According to PET-MAD, anharmonic (SCPH), at 300 K, on a structure that the potential relaxed and DFT didn't, orthorhombic Na₂Li₂Cu₂Se₃ (sodium lithium copper selenide) (space group Immm, orthorhombic) (temperature: 300) has a volume at 300 K by SCPH in a learned potential of 18.81 Å³ per atom and a vibrational entropy at 300 K by SCPH in a learned potential of 314.1 J/(mol K).